Formula	Space group	Functional	Result
YbAs	Fm-3m	rVV10	unit cell volume 198.1 Å³; number of formula units Z 4
Zn5CuSc2	Cmcm, #63	r2SCAN meta-GGA	cell volume V (32 atoms) 526.7 Å³
InCuC4N4	P-43m, #215	DFT (PBEsol)	cell volume 218.0 Å³; number of formula units Z 1; volume per atom 21.80 Å³
Al2CO	Ima2, #46	PET-OMat-S (machine-learned potential)	volume of the unit cell (Z = 8) 371.0 Å³; volume per atom 11.59 Å³
UNaO2F2	P21/c, #14	r²SCAN+U	conventional cell volume 362.9 Å³; number of formula units Z 4
CrFeH	Pmma	DFT (PBEsol)	unit-cell volume (6 atoms) 45.67 Å³
TiScP2	R-3m, #166	HSE06 hybrid DFT	unit cell volume (hexagonal axes) 200.2 Å³; number of atoms in the cell 12; volume per atom 16.68 Å³
AsSI	P21/c, #14	r²SCAN+D4	volume of the conventional unit cell 359.2 Å³; number of formula units Z 4